trigonal Ga3NP2 (P3m1) by PBEsol -> bulk modulus B0 99 GPa
rhombohedral Zr2CTe (R3m) by r2SCAN -> imaginary dielectric function ε2 (interband only) at 3 eV 12, imaginary dielectric function ε2 (interband only) at 5 eV 11
Ca3Mn2O8 (R-3m) by r2SCAN+U (remark: has imaginary modes; without LO-TO splitting) -> maximum zone-center phonon frequency (no LO-TO splitting) 903 cm⁻¹
cubic IrSbTe (P2_13) by r2SCAN -> mean vibrational wavenumber of the Ir sublattice 140 cm⁻¹, mean vibrational wavenumber of the Sb sublattice 163 cm⁻¹, mean vibrational wavenumber of the Te sublattice 157 cm⁻¹
triclinic C19H14ClCuN3O (P-1) by r2SCAN+rVV10 -> magnetic moment per atom 0.03 Bohr magnetons per atom
cubic PbCrO3 (Pm-3m) by r2SCAN+U -> density of states at the Fermi level with spin-orbit coupling 0.50 per eV per atom
monoclinic Ba2AuI3 (P2_1/m), neutral iodine vacancy (V_I), iodine-rich environment by r2SCAN+rVV10 -> defect formation energy 3.26 eV
monoclinic CsGaTiO4 (Cm) by r2SCAN -> atomic volume 18.9 A^3/atom
tetragonal HfV2O6 (P4_2/mnm), temperature: 300 by self-consistent phonons (a learned potential corrected by r2SCAN+U, on DFT's structure as the potential relaxed it when warm) -> degree of anharmonicity σ at 300 K excluding zero-point motion (SCPH, potential corrected to r2SCAN+U) 0.33
YCr4C4 (I4/m) by r2SCAN -> m(Cr) 0.86 μB, m(C) -0.12 μB
tetragonal ordered Cu4Si0.5Ge0.5 (P4/m) by HSE06 -> formation energy from the elements -0.04 eV per atom
Cs2KFeF6 (Fm-3m) by r2SCAN+U -> Js 0.32 T
BaMnP2Se8 (P-3) by r2SCAN+rVV10 -> ratio of bulk modulus to shear modulus 1.43, vl 3.69 km/s, S-wave velocity VS 2.22 km/s, Debye velocity 2.45 km/s, Debye characteristic temperature 251 K, minimum phonon thermal conductivity 0.54 W/(m K)
tetragonal Li2BaBe4O6 (P4/ncc) by r2SCAN -> E_above_hull 0.0 meV/atom, E_coh per atom 5.63 eV per atom, density 4.02 g/cc
rhombohedral Cd2AlIn3S8 (R-3m) by DD-RSH-CAM -> calculated min. direct gap 2.899 eV
monoclinic MgV2Co3Sb3 (Cc) by HSE06 -> calculated band-gap energy 1.34 eV
cubic Ba4CuNb3O12 (Im-3m) by r2SCAN -> E_above_hull 67 meV/atom, E_coh per atom 6.21 eV per atom, density 6.43 g/cc
CoTe2 (P-3m1) by PBEsol + spin-orbit coupling -> ρ(300 K) 25.0 uOhm cm
ZnHfN2 (P3m1), at 300 K by r2SCAN -> phonon frequency below which 50% of the heat is carried for a grain size of 100 nm 98 cm⁻¹, phonon frequency below which 90% of the heat is carried for a grain size of 100 nm 191 cm⁻¹
SnRuSbO6 (P42nm) by r2SCAN shifted to the HSE06 gap -> calculated E_onset − Eg 0.46 eV, optical absorption edge at 10 μm⁻¹ (direct transitions only) 3.22 eV, absorption coefficient at 589 nm from direct transitions 1.9 per μm, ideal solar cell efficiency η (thickness L = 0.5 μm, direct absorption) 18.8 %
monolayer In2Se3-tet stacked on monolayer Bi2Se3 by r2SCAN+rVV10 (remark: unreliable, as it has next to no gap) -> binding energy Eb 12.70 meV/Å^2, interlayer distance 3.384 Å
Sr3MgNb2O9 (P-3m1) by GW (G₀W₀@r2SCAN) -> calculated smallest direct gap 5.06 eV, QP renormalization factor Z_VBM 0.76, Z_CBM 0.80, calculated Eg (with SOC) 4.82 eV, calculated SOC-corrected minimum direct gap 5.04 eV
zavaritskite (BiOF) (P4/nmm) by r2SCAN shifted to the HSE06 gap + spin-orbit coupling -> refractive index n (λ → ∞) 2.18, high-frequency dielectric constant 4.77, n(589 nm) 2.26, long-wavelength Δn 0.111, birefringence value (Δn) at λ = 589 nm 0.129, Abbe value 20; vs experimental value: refractive index = 2.213 (zavaritskite, at 589 nm)
orthorhombic Mn2Ir (Cmcm) by PBEsol+DMFT at 600 K with a fixed double counting -> magnetic-ion character at the poorer band edge in DMFT, set to 0 if gapless or if a wide band determines the gap 0.00 %, average long-lived magnetic moment of the Mn atoms from DMFT 3.40 μB